DFT results

Ag<sub>3</sub>F<sub>4</sub> in I-42d | r2SCAN meta-GGA | local magnetic moment on F 0.09 μB
TaMo8 in I4/mmm | r2SCAN meta-GGA | heat of formation -0.06 eV atom⁻¹
HfTi<sub>2</sub>Sb in Cmcm | r2SCAN meta-GGA | magnitude of the Ti spin magnetic moment with spin-orbit coupling 0.66 μB
La2MgIr3Ga4 in P-4m2 | r2SCAN meta-GGA (remark: elastically unstable) | elastic tensor component C<sub>11</sub> 111 GPa | elastic tensor component C<sub>12</sub> 125 GPa | elastic tensor component C<sub>13</sub> 107 GPa | elastic tensor component C<sub>33</sub> 152 GPa | elastic tensor component C<sub>44</sub> 42.8 GPa | elastic tensor component C<sub>66</sub> 17.2 GPa
CoNbTe2 in P21/c | r2SCAN+rVV10 | DOS at E<sub>F</sub> with SOC 0.47 per eV per atom
NbMo<sub>3</sub>S<sub>7</sub>Se in Pm, Bi<sub>Mo</sub> center (next to 6 S), sublattice concentration 1/6 | r2SCAN+D3(BJ) | unit cell dimension a 5.727 angstrom | b 3.327 angstrom | c lattice constant 12.33 angstrom | average nearest-neighbor distance at the 6-coordinate dopant site 2.649 angstrom | change in average atomic volume 5.742 %
tau-Co<sub>20</sub>Al<sub>3</sub>B<sub>6</sub>, Al/Co site exchange, charge: 0 | r2SCAN meta-GGA | formation energy of a close antisite pair 0.30 eV
Rb<sub>3</sub>Pr<sub>3</sub>P<sub>4</sub>S<sub>16</sub> in P-1, Cl<sub>S</sub> center, Wyckoff position 2i (0.27, 0.08, 0.7) | r2SCAN+rVV10 with HSE06 band edges | unpaired electron count at charge +1 0.00 | unpaired electron count at charge 0 1 | unpaired electron count at charge -1 0.00
Gd<sub>3</sub>AgO<sub>6</sub> in P-1 | r2SCAN meta-GGA | average Bader charge of Ag 1.13 e | average Bader charge of Gd 2.15 e | average Bader charge of O -1.26 e
Cr2RhIr in Pmmm | r2SCAN meta-GGA | DOS at E<sub>F</sub> with SOC 1.16 per eV per atom | E<sub>coh</sub> (SOC) 4.85 eV atom⁻¹
LaMn<sub>6</sub>GaGe<sub>5</sub> in Amm2 | r2SCAN meta-GGA | absolute value of eQV_zz/h at the gallium nucleus 54.7 MHz | frequency of the uppermost Ga NQR line 27.6 MHz
Sr<sub>2</sub>Pd<sub>4</sub>InSi<sub>3</sub> in P-4m2 | r2SCAN meta-GGA | shortest Pd–Si bond length 2.44 angstrom | shortest Pd–In bond length 2.66 angstrom | shortest Sr–Pd bond length 3.27 angstrom
CoTi<sub>4</sub>S<sub>8</sub> in C2/m | r2SCAN meta-GGA | ρ × λ (worst axis) 85.3 ×10⁻¹⁶ Ω m² | degree of spin polarization of the current -27 %
Re<sub>2</sub>Al<sub>3</sub>Si in P4mm | r2SCAN meta-GGA | volume 13.9 A^3/atom
Ba<sub>2</sub>PrUO<sub>6</sub> in I4/m | r2SCAN+U | volume 17.5 A^3/atom
Co2SiO4 in Imma | r2SCAN+U | ⟨V<sub>Bader</sub>⟩(Co) 8.7 Å3 | ⟨V<sub>Bader</sub>⟩(Si) 2.9 Å3 | ⟨V<sub>Bader</sub>⟩(O) 12.2 Å3